DFT results

crystal	symmetry	method	net moment [μB per atom]
tetragonal Fe2La2GeSi	P4mm, #99	r2SCAN meta-GGA	0.00